Within r2SCAN, Cu₃CoSe₄ (P4̄3m, No. 215) is found to have a log moment slope with log volume of 0.44 and a hydrostatic bulk modulus of 37.5 GPa.
Within r2SCAN, Y₂Fe₃Si₅ (P4/mnc, No. 128) is found to have a log moment slope with log volume of 6.11 and a hydrostatic bulk modulus of 138 GPa.
Tb₄FeGa₁₂ (Im3̄m, No. 229) was studied in r2SCAN (remark: 4f moments left out), where its log moment slope with log volume equals 1.11 and its hydrostatic bulk modulus equals 83.7 GPa.
V₂Ni₅Pt₅ (C2/m, No. 12) was studied in r2SCAN, where its log moment slope with log volume equals 8.97 and its hydrostatic bulk modulus equals 222 GPa.
Within r2SCAN, Ti5VPt2 (P-4m2) is found to have a log moment slope with log volume of 4.44 and a hydrostatic bulk modulus of 165 GPa.
Within r2SCAN, Gd₂W₄O₁₅ (P1̄, No. 2) is found to have a log moment slope with log volume of 0.01 and a hydrostatic bulk modulus of 59.2 GPa.
Within r2SCAN, VMn₂Si₆ (C222, No. 21) is found to have a log moment slope with log volume of 4.53 and a hydrostatic bulk modulus of 184 GPa.
Sr7CaCo4Fe4O24 (R3m) was studied in r²SCAN+U, where its log moment slope with log volume equals 0.30 and its hydrostatic bulk modulus equals 162 GPa.
NbCo₃Al₂ (P4/mmm, No. 123) was studied in r2SCAN, where its log moment slope with log volume equals 3.48 and its hydrostatic bulk modulus equals 158 GPa.
V3AlB4 (Pmmm) was studied in r2SCAN, where its log moment slope with log volume equals 3.33 and its hydrostatic bulk modulus equals 232 GPa.
La₂Co₃NiP₄ (P4̄m2, No. 115) was studied in r2SCAN, where its log moment slope with log volume equals 1.39 and its hydrostatic bulk modulus equals 143 GPa.
Within r2SCAN, FeRh₄ZnIn₂ (P4/mmm, No. 123) is found to have a log moment slope with log volume of 0.31 and a hydrostatic bulk modulus of 187 GPa.
La₅CoIn₂ (Pbam, No. 55) was studied in r2SCAN, where its log moment slope with log volume equals 7.75 and its hydrostatic bulk modulus equals 38.9 GPa.
MnPt₄Zn₅ (Pmma, No. 51) was studied in r2SCAN, where its log moment slope with log volume equals 0.70 and its hydrostatic bulk modulus equals 161 GPa.
Within r2SCAN, Sc₂TiZnC (P4/mmm, No. 123) is found to have a log moment slope with log volume of 3.69 and a hydrostatic bulk modulus of 114 GPa.
Within r2SCAN, FeCoNiIr (Pmmm) is found to have a log moment slope with log volume of 0.90 and a hydrostatic bulk modulus of 218 GPa.
Y₄Mg₃Zn (P4/mmm, No. 123) was studied in r2SCAN, where its log moment slope with log volume equals 0.83 and its hydrostatic bulk modulus equals 47.5 GPa.
Y8Sn5Sb (I-4) was studied in r2SCAN, where its log moment slope with log volume equals 1.48 and its hydrostatic bulk modulus equals 64.2 GPa.
Within r2SCAN, Zr2Co3Al (P63/mmc) is found to have a log moment slope with log volume of 5.46 and a hydrostatic bulk modulus of 124 GPa.
Within r2SCAN, Y3RuN (Cmcm) is found to have a log moment slope with log volume of 1.25 and a hydrostatic bulk modulus of 102 GPa.
Rh3Pt4 (Immm) was studied in r2SCAN, where its log moment slope with log volume equals 15.4 and its hydrostatic bulk modulus equals 240 GPa.
CaLa5Sn3 (P63/mcm) was studied in r2SCAN, where its log moment slope with log volume equals 1.10 and its hydrostatic bulk modulus equals 46.3 GPa.
Within r²SCAN+rVV10, CrTi₂S₆ (C2/m, No. 12) is found to have a log moment slope with log volume of 0.14 and a hydrostatic bulk modulus of 32.6 GPa.
Within r2SCAN, Y₅NiSe₄ (I4/m, No. 87) is found to have a log moment slope with log volume of 10.7 and a hydrostatic bulk modulus of 67.6 GPa.
Ni₇Ga₃ (C2/m, No. 12) was studied in r2SCAN, where its log moment slope with log volume equals 5.26 and its hydrostatic bulk modulus equals 196 GPa.
Within r2SCAN, VRh2Zn (Pmmm) is found to have a log moment slope with log volume of 1.22 and a hydrostatic bulk modulus of 215 GPa.
C15 CaIr₂ (Fd3̄m, No. 227) was studied in r2SCAN, where its log moment slope with log volume equals 2.94 and its hydrostatic bulk modulus equals 180 GPa.
CuV₂Te₄ (Pm, No. 6) was studied in r2SCAN, where its log moment slope with log volume equals 0.46 and its hydrostatic bulk modulus equals 50.4 GPa.
Within r2SCAN, Ba₃ScTi₂O₉ (P3̄m1, No. 164) is found to have a log moment slope with log volume of 0.07 and a hydrostatic bulk modulus of 150 GPa.
Sr₃LaNi₂O₈ (Amm2, No. 38) was studied in r²SCAN+U, where its log moment slope with log volume equals 2.35 and its hydrostatic bulk modulus equals 134 GPa.
Within r²SCAN+U, LaMnF₇ (P2₁/c, No. 14) is found to have a log moment slope with log volume of 0.06 and a hydrostatic bulk modulus of 38.1 GPa.
Within r²SCAN+U, Mn₃Cr₂Nb(PO₄)₆ (P1, No. 1) is found to have a log moment slope with log volume of 0.18 and a hydrostatic bulk modulus of 116 GPa.